defect chalcopyrite MgGa2Se4 by r2SCAN and r2SCAN+rVV10 → highest infrared-active longitudinal optical mode frequency 313 cm-1